BaZrGe₂O₇ [C2] / DFT (r2SCAN) / vibrational contribution to the entropy at 50 K: 18 J/(mol K) / vibrational contribution to the entropy at 100 K: 62 J/(mol K) / vibrational contribution to the entropy at 200 K: 152 J/(mol K) / vibrational contribution to the entropy at 298 K: 227 J/(mol K) / vibrational contribution to the entropy at 600 K: 388 J/(mol K) / vibrational contribution to the entropy at 1000 K: 521 J/(mol K)
Ag2ZnGeTe4 [I-4] / r2SCAN+rVV10 / vibrational contribution to the entropy at 50 K: 76.0 J/(mol K) / vibrational contribution to the entropy at 100 K: 164.8 J/(mol K) / vibrational contribution to the entropy at 200 K: 284.8 J/(mol K) / vibrational contribution to the entropy at 298 K: 360.8 J/(mol K) / vibrational contribution to the entropy at 600 K: 497.6 J/(mol K) / vibrational contribution to the entropy at 1000 K: 599.2 J/(mol K)
calcium titanate (CaTiO3) [P2₁/c] / DFT (r2SCAN) / vibrational contribution to the entropy at 50 K: 4.5 J/(mol K) / vibrational contribution to the entropy at 100 K: 19.5 J/(mol K) / vibrational contribution to the entropy at 200 K: 57.5 J/(mol K) / vibrational contribution to the entropy at 298 K: 91.5 J/(mol K) / vibrational contribution to the entropy at 600 K: 166.0 J/(mol K) / vibrational contribution to the entropy at 1000 K: 226.5 J/(mol K); vs lab value: CaTiO3 (perovskite, Pnma): standard entropy = 93.63 J/(mol K) (298 K)
Ca₂TeF₂ [I4/mmm] / DFT (r2SCAN) / vibrational contribution to the entropy at 50 K: 14.5 J/(mol K) / vibrational contribution to the entropy at 100 K: 47.5 J/(mol K) / vibrational contribution to the entropy at 200 K: 108.0 J/(mol K) / vibrational contribution to the entropy at 298 K: 152.0 J/(mol K) / vibrational contribution to the entropy at 600 K: 235.0 J/(mol K) / vibrational contribution to the entropy at 1000 K: 298.0 J/(mol K)
skutterudite CeRu₄As₁₂ / DFT (r2SCAN) / vibrational contribution to the entropy at 50 K: 37 J/(mol K) / vibrational contribution to the entropy at 100 K: 146 J/(mol K) / vibrational contribution to the entropy at 200 K: 360 J/(mol K) / vibrational contribution to the entropy at 298 K: 512 J/(mol K) / vibrational contribution to the entropy at 600 K: 796 J/(mol K) / vibrational contribution to the entropy at 1000 K: 1010 J/(mol K)
FrAs₄O₆Cl [P6/mmm] / r2SCAN+rVV10 / vibrational contribution to the entropy at 50 K: 55 J/(mol K) / vibrational contribution to the entropy at 100 K: 130 J/(mol K) / vibrational contribution to the entropy at 200 K: 246 J/(mol K) / vibrational contribution to the entropy at 298 K: 334 J/(mol K) / vibrational contribution to the entropy at 600 K: 516 J/(mol K) / vibrational contribution to the entropy at 1000 K: 662 J/(mol K)
C3H5NS2 [P-1] / r2SCAN+rVV10 / vibrational contribution to the entropy at 50 K: 23 J/(mol K) / vibrational contribution to the entropy at 100 K: 55 J/(mol K) / vibrational contribution to the entropy at 200 K: 103 J/(mol K) / vibrational contribution to the entropy at 298 K: 142 J/(mol K) / vibrational contribution to the entropy at 600 K: 241 J/(mol K) / vibrational contribution to the entropy at 1000 K: 340 J/(mol K)
InSbS₃ [Pnma] / r2SCAN+rVV10 / vibrational contribution to the entropy at 50 K: 24.5 J/(mol K) / vibrational contribution to the entropy at 100 K: 61.0 J/(mol K) / vibrational contribution to the entropy at 200 K: 124.0 J/(mol K) / vibrational contribution to the entropy at 298 K: 168.0 J/(mol K) / vibrational contribution to the entropy at 600 K: 252.0 J/(mol K) / vibrational contribution to the entropy at 1000 K: 314.5 J/(mol K)
NbFe₆Ge₆ [P6/mmm] / DFT (r2SCAN) / vibrational contribution to the entropy at 50 K: 21 J/(mol K) / vibrational contribution to the entropy at 100 K: 103 J/(mol K) / vibrational contribution to the entropy at 200 K: 264 J/(mol K) / vibrational contribution to the entropy at 298 K: 380 J/(mol K) / vibrational contribution to the entropy at 600 K: 597 J/(mol K) / vibrational contribution to the entropy at 1000 K: 760 J/(mol K)
BaNi₁₂B₆ [R3̄m] / DFT (r2SCAN) / vibrational contribution to the entropy at 50 K: 19 J/(mol K) / vibrational contribution to the entropy at 100 K: 97 J/(mol K) / vibrational contribution to the entropy at 200 K: 274 J/(mol K) / vibrational contribution to the entropy at 298 K: 418 J/(mol K) / vibrational contribution to the entropy at 600 K: 714 J/(mol K) / vibrational contribution to the entropy at 1000 K: 948 J/(mol K)
Au₇P₁₀I [P3̄1m] / DFT (r2SCAN) / vibrational contribution to the entropy at 50 K: 121 J/(mol K) / vibrational contribution to the entropy at 100 K: 256 J/(mol K) / vibrational contribution to the entropy at 200 K: 459 J/(mol K) / vibrational contribution to the entropy at 298 K: 607 J/(mol K) / vibrational contribution to the entropy at 600 K: 898 J/(mol K) / vibrational contribution to the entropy at 1000 K: 1123 J/(mol K)
Ca2TeSe [R-3m] / r2SCAN+rVV10 / vibrational contribution to the entropy at 50 K: 16.8 J/(mol K) / vibrational contribution to the entropy at 100 K: 54.0 J/(mol K) / vibrational contribution to the entropy at 200 K: 111.6 J/(mol K) / vibrational contribution to the entropy at 298 K: 148.8 J/(mol K) / vibrational contribution to the entropy at 600 K: 217.2 J/(mol K) / vibrational contribution to the entropy at 1000 K: 267.6 J/(mol K)
Rb₂ThF₆ [P6̄2m] / DFT (r2SCAN) / vibrational contribution to the entropy at 50 K: 33.3 J/(mol K) / vibrational contribution to the entropy at 100 K: 94.5 J/(mol K) / vibrational contribution to the entropy at 200 K: 202.5 J/(mol K) / vibrational contribution to the entropy at 298 K: 279.9 J/(mol K) / vibrational contribution to the entropy at 600 K: 428.4 J/(mol K) / vibrational contribution to the entropy at 1000 K: 541.8 J/(mol K)
K₂B₂S₇ [C2/c] / DFT (r2SCAN) / vibrational contribution to the entropy at 50 K: 36 J/(mol K) / vibrational contribution to the entropy at 100 K: 100 J/(mol K) / vibrational contribution to the entropy at 200 K: 207 J/(mol K) / vibrational contribution to the entropy at 298 K: 289 J/(mol K) / vibrational contribution to the entropy at 600 K: 459 J/(mol K) / vibrational contribution to the entropy at 1000 K: 593 J/(mol K)
TaSbO₅ [C2/c] / DFT (r2SCAN) / vibrational contribution to the entropy at 50 K: 7.7 J/(mol K) / vibrational contribution to the entropy at 100 K: 30.1 J/(mol K) / vibrational contribution to the entropy at 200 K: 82.6 J/(mol K) / vibrational contribution to the entropy at 298 K: 128.1 J/(mol K) / vibrational contribution to the entropy at 600 K: 228.9 J/(mol K) / vibrational contribution to the entropy at 1000 K: 312.9 J/(mol K)
Gd₃AuO₆ [P1̄] / DFT (r2SCAN) / vibrational contribution to the entropy at 50 K: 24 J/(mol K) / vibrational contribution to the entropy at 100 K: 72 J/(mol K) / vibrational contribution to the entropy at 200 K: 163 J/(mol K) / vibrational contribution to the entropy at 298 K: 238 J/(mol K) / vibrational contribution to the entropy at 600 K: 393 J/(mol K) / vibrational contribution to the entropy at 1000 K: 516 J/(mol K)
scandium aluminate (ScAlO3) [R3̄] / DFT (r2SCAN) / vibrational contribution to the entropy at 50 K: 1.5 J/(mol K) / vibrational contribution to the entropy at 100 K: 9.0 J/(mol K) / vibrational contribution to the entropy at 200 K: 38.0 J/(mol K) / vibrational contribution to the entropy at 298 K: 68.5 J/(mol K) / vibrational contribution to the entropy at 600 K: 140.0 J/(mol K) / vibrational contribution to the entropy at 1000 K: 200.0 J/(mol K)
Ga₃PSe₃ [Pmn2₁] / DFT (r2SCAN) / vibrational contribution to the entropy at 50 K: 30.1 J/(mol K) / vibrational contribution to the entropy at 100 K: 83.3 J/(mol K) / vibrational contribution to the entropy at 200 K: 171.5 J/(mol K) / vibrational contribution to the entropy at 298 K: 233.1 J/(mol K) / vibrational contribution to the entropy at 600 K: 350.0 J/(mol K) / vibrational contribution to the entropy at 1000 K: 437.5 J/(mol K)
K₂MnS₂ [Ibam] / r2SCAN+rVV10 / vibrational contribution to the entropy at 50 K: 20.5 J/(mol K) / vibrational contribution to the entropy at 100 K: 62.5 J/(mol K) / vibrational contribution to the entropy at 200 K: 129.5 J/(mol K) / vibrational contribution to the entropy at 298 K: 175.0 J/(mol K) / vibrational contribution to the entropy at 600 K: 259.5 J/(mol K) / vibrational contribution to the entropy at 1000 K: 322.5 J/(mol K)
CuSnSbS₄ [Imma] / DFT (r2SCAN) / vibrational contribution to the entropy at 50 K: 30.1 J/(mol K) / vibrational contribution to the entropy at 100 K: 85.4 J/(mol K) / vibrational contribution to the entropy at 200 K: 176.4 J/(mol K) / vibrational contribution to the entropy at 298 K: 239.4 J/(mol K) / vibrational contribution to the entropy at 600 K: 357.0 J/(mol K) / vibrational contribution to the entropy at 1000 K: 445.2 J/(mol K)
CaLaAgTe₃ [P2₁/m] / r2SCAN+rVV10 / vibrational contribution to the entropy at 50 K: 46.8 J/(mol K) / vibrational contribution to the entropy at 100 K: 117.0 J/(mol K) / vibrational contribution to the entropy at 200 K: 209.4 J/(mol K) / vibrational contribution to the entropy at 298 K: 266.4 J/(mol K) / vibrational contribution to the entropy at 600 K: 369.6 J/(mol K) / vibrational contribution to the entropy at 1000 K: 445.8 J/(mol K)
Hf₅ZnSb₃ [P6₃/mcm] / DFT (r2SCAN) / vibrational contribution to the entropy at 50 K: 41.4 J/(mol K) / vibrational contribution to the entropy at 100 K: 130.5 J/(mol K) / vibrational contribution to the entropy at 200 K: 261.9 J/(mol K) / vibrational contribution to the entropy at 298 K: 346.5 J/(mol K) / vibrational contribution to the entropy at 600 K: 500.4 J/(mol K) / vibrational contribution to the entropy at 1000 K: 613.8 J/(mol K)
HfTa₃C₄ [Pm3̄m] / DFT (r2SCAN) / vibrational contribution to the entropy at 50 K: 12.8 J/(mol K) / vibrational contribution to the entropy at 100 K: 49.6 J/(mol K) / vibrational contribution to the entropy at 200 K: 114.4 J/(mol K) / vibrational contribution to the entropy at 298 K: 168.0 J/(mol K) / vibrational contribution to the entropy at 600 K: 285.6 J/(mol K) / vibrational contribution to the entropy at 1000 K: 381.6 J/(mol K)
cubic double perovskite strontium aluminum tantalate (Sr2AlTaO6) / DFT (r2SCAN) / vibrational contribution to the entropy at 50 K: 12 J/(mol K) / vibrational contribution to the entropy at 100 K: 51 J/(mol K) / vibrational contribution to the entropy at 200 K: 134 J/(mol K) / vibrational contribution to the entropy at 298 K: 203 J/(mol K) / vibrational contribution to the entropy at 600 K: 354 J/(mol K) / vibrational contribution to the entropy at 1000 K: 475 J/(mol K)